Simulation summary

Y2MgIn [#225]; DFT-r2SCAN; average Bader charge of Y: 1.25 e; average Bader charge of Mg: -0.05 e; average Bader charge of In: -2.45 e